Simulation summary

crystal, symmetry, method, number of electrons outside the atoms per formula unit
BaLa2YRu, P4/mmm, r²SCAN, 0.05